Simulation summary

According to r²SCAN, the neutral point defect Ca_{Sn} in Ba₄CaO₁₂Sn₃ (Im-3m, #229) (simulation box of 40 atoms) has an electronic density of states near the Fermi level (within about 0.4 eV) of 0.818 states/eV per atom.

At the r²SCAN level, the neutral point defect Snᵢ in C₃GeSi₃Sn (P1, #1) (simulation box of 32 atoms) shows an electronic density of states near the Fermi level (within about 0.4 eV) of 0.130 states/eV per atom.

According to LAK, BiP₅Y₆ (C2/m, #12) has an electronic density of states near the Fermi level (within about 0.4 eV) of 0.095 states/eV per atom.

At the HISS level, the point defect Ge_{Al} (site 6 of 10) in AgAl₅ (P3m1, #156) (1/40 substitution) shows an electronic density of states near the Fermi level (within about 0.4 eV) of 0.312 states/eV per atom.

According to BEEF-vdW, MoRh₈W₃ (Cm, #8) (chemically ordered, Imm2) has an electronic density of states near the Fermi level (within about 0.4 eV) of 0.765 states/eV per atom.

According to rev-vdW-DF2, Se₇Ta₂TeTi₂ (Pm, #6) has an electronic density of states near the Fermi level (within about 0.4 eV) of 0.479 states/eV per atom.

According to LDA, Bi₄Ga₇P₂Sb (R3m, #160) has an electronic density of states near the Fermi level (within about 0.4 eV) of 0.112 states/eV per atom.

At the r²SCAN level, Fe₂Pd₅Pt (I4/mmm, #139) shows an electronic density of states near the Fermi level (within about 0.4 eV) of 0.714 states/eV per atom, a spin polarisation near the Fermi level of -42.46 %, a max. atomic spin moment m_s of 3.569 μB, an atomic orbital magnetic moment (most magnetic element) of 0.064 μB and an alloy formation enthalpy from the Pm-3m parent compounds FePd₃ and FePt₃ of -8.548 meV per atom.

At the HSEsol level, a vanadium-on-Cr substitution in CrFeY₂ (R3m, #160) (1/7 substitution) shows an electronic density of states near the Fermi level (within about 0.4 eV) of 0.790 states/eV per atom.

According to PBEsol, Pd substituting for Rh in Ti2Rh (I4/mmm) (1 in 9) has an electronic density of states near the Fermi level (within about 0.4 eV) of 0.650 states/eV per atom.

At the r²SCAN level, Ag₂Cu₂LaLuZn₆ (Imm2, #44) (+1.6% biaxial strain parallel to (010)) shows an electronic density of states near the Fermi level (within about 0.4 eV) of 0.466 states/eV per atom, an E_strain of 3.929 meV per atom and a mean in-plane stress σ_∥ (positive = tensile) of 2.135 GPa.

At the HSE06 level, W substituting for Cr in NbCrN (P4/nmm) (1 in 8) shows an electronic density of states near the Fermi level (within about 0.4 eV) of 0.280 states/eV per atom.